Calculated properties

Within PBEsol+DMFT at 600 K with a fixed double counting, Fe₂PdAl₃ (Pmmm, No. 47) (double counting: fixed, bands: pbesol, kelvin: 600) is found to have a magnetic ions' share of the states at the poorer edge of the gap by DMFT, taken as 0 if there is no gap or a wide band sets it of 0.00 %.

WMo (Fd-3m) was studied in PBEsol+DMFT at 600 K with a fixed double counting, where its magnetic ions' share of the states at the poorer edge of the gap by DMFT, taken as 0 if there is no gap or a wide band sets it equals 0.00 %.

TiV₂O₄ (Fd3̄m, No. 227) was studied in PBEsol+DMFT at 600 K, where its magnetic ions' share of the states at the poorer edge of the gap by DMFT, taken as 0 if there is no gap or a wide band sets it equals 24 %.

Ag2NiO2 (C2/m) was studied in PBEsol+DMFT at 600 K, where its magnetic ions' share of the states at the poorer edge of the gap by DMFT, taken as 0 if there is no gap or a wide band sets it equals 0.00 %.

FePtSi2 (P21/m) (j: 0.4, double counting: fixed, bands: pbesol, kelvin: 600) was studied in PBEsol+DMFT at 600 K with J = 0.4 eV and a fixed double counting, where its magnetic ions' share of the states at the poorer edge of the gap by DMFT, taken as 0 if there is no gap or a wide band sets it equals 0.00 %.

CaFe₄Al₆Si₂ (Immm, No. 71) (double counting: fixed, bands: pbesol, kelvin: 600) was studied in PBEsol+DMFT at 600 K with a fixed double counting, where its magnetic ions' share of the states at the poorer edge of the gap by DMFT, taken as 0 if there is no gap or a wide band sets it equals 0.00 %.

Within PBEsol+DMFT at 600 K with a fixed double counting, Cu2Sb-type MnAlGe (P4/nmm) is found to have a magnetic ions' share of the states at the poorer edge of the gap by DMFT, taken as 0 if there is no gap or a wide band sets it of 0.00 %.

BaVO3 (P63/mmc) (double counting: following, bands: r2scan, kelvin: 600) was studied in r2SCAN+DMFT at 600 K, where its magnetic ions' share of the states at the poorer edge of the gap by DMFT, taken as 0 if there is no gap or a wide band sets it equals 0.00 %.

In₂Ir₂O₇ (Fd3̄m, No. 227) was studied in r2SCAN+DMFT at 600 K, where its magnetic ions' share of the states at the poorer edge of the gap by DMFT, taken as 0 if there is no gap or a wide band sets it equals 0.00 %.

Within PBEsol+DMFT at 600 K, Ca3Ru2O7 (Cmc21) is found to have a magnetic ions' share of the states at the poorer edge of the gap by DMFT, taken as 0 if there is no gap or a wide band sets it of 0.00 %.

Within PBEsol+DMFT at 600 K with J = 0 eV and a fixed double counting, CoPd₈ (I4/mmm, No. 139) (j: 0.0, double counting: fixed, bands: pbesol, kelvin: 600) is found to have a magnetic ions' share of the states at the poorer edge of the gap by DMFT, taken as 0 if there is no gap or a wide band sets it of 0.00 %.

V₂Mn₄Al₃ (P3̄m1, No. 164) was studied in r2SCAN+DMFT at 600 K with a fixed double counting, where its magnetic ions' share of the states at the poorer edge of the gap by DMFT, taken as 0 if there is no gap or a wide band sets it equals 0.00 %.

Within r2SCAN+DMFT at 600 K with a fixed double counting, ruthenium monoboride (RuB) (P6̄m2, No. 187) is found to have a magnetic ions' share of the states at the poorer edge of the gap by DMFT, taken as 0 if there is no gap or a wide band sets it of 0.00 %.

Within PBEsol+DMFT at 600 K with no U on the anions, Mn3V2O8 (Cmce) (double counting: following, bands: pbesol, kelvin: 600) is found to have a magnetic ions' share of the states at the poorer edge of the gap by DMFT, taken as 0 if there is no gap or a wide band sets it of 3 %.

Within r2SCAN+DMFT at 600 K, copper metaborate (CuB₂O₄) (I4̄2d, No. 122) (double counting: following, bands: r2scan, kelvin: 600) is found to have a magnetic ions' share of the states at the poorer edge of the gap by DMFT, taken as 0 if there is no gap or a wide band sets it of 44 %.

BaSrFe₄O₈ (P3̄1m, No. 162) (double counting: following, kelvin: 600) was studied in r2SCAN+DMFT at 600 K, where its magnetic ions' share of the states at the poorer edge of the gap by DMFT, taken as 0 if there is no gap or a wide band sets it equals 57 %.

Fe4Pt (I4/m) (double counting: fixed, kelvin: 600) was studied in r2SCAN+DMFT at 600 K with a fixed double counting, where its magnetic ions' share of the states at the poorer edge of the gap by DMFT, taken as 0 if there is no gap or a wide band sets it equals 0.00 %.

Within r2SCAN+DMFT at 600 K with a fixed double counting, Ta₂NbCo₉ (P3̄m1, No. 164) (double counting: fixed, bands: r2scan, kelvin: 600) is found to have a magnetic ions' share of the states at the poorer edge of the gap by DMFT, taken as 0 if there is no gap or a wide band sets it of 0.00 %.

NbVO₄ (Pbcn, No. 60) was studied in r2SCAN+DMFT at 600 K, where its magnetic ions' share of the states at the poorer edge of the gap by DMFT, taken as 0 if there is no gap or a wide band sets it equals 81 %.

Within r2SCAN+DMFT at 600 K with a fixed double counting, Ti₇Mn₈Sn₅ (P4/m, No. 83) is found to have a magnetic ions' share of the states at the poorer edge of the gap by DMFT, taken as 0 if there is no gap or a wide band sets it of 0.00 %.

Within r2SCAN+DMFT at 600 K with J = 1.25 eV and a fixed double counting, Co₂₁Sn₂B₆ (Fm3̄m, No. 225) (j: 1.25, double counting: fixed, bands: r2scan, kelvin: 600) is found to have a magnetic ions' share of the states at the poorer edge of the gap by DMFT, taken as 0 if there is no gap or a wide band sets it of 0.00 %.

Within r2SCAN+DMFT at 600 K with a fixed double counting, Fe₃Rh₄Cd (Im3̄m, No. 229) (double counting: fixed, bands: r2scan, kelvin: 600) is found to have a magnetic ions' share of the states at the poorer edge of the gap by DMFT, taken as 0 if there is no gap or a wide band sets it of 0.00 % and a mean lasting moment of the Fe atoms by DMFT of 2.88 μB.

TiV₂C₃ (C2/m, No. 12) was studied in r2SCAN+DMFT at 600 K with a fixed double counting, where its magnetic ions' share of the states at the poorer edge of the gap by DMFT, taken as 0 if there is no gap or a wide band sets it equals 0.00 %.

Within r2SCAN+DMFT at 600 K with a fixed double counting, Hf4TiN4 (I4/m) (double counting: fixed, bands: r2scan, kelvin: 600) is found to have a magnetic ions' share of the states at the poorer edge of the gap by DMFT, taken as 0 if there is no gap or a wide band sets it of 0.00 %.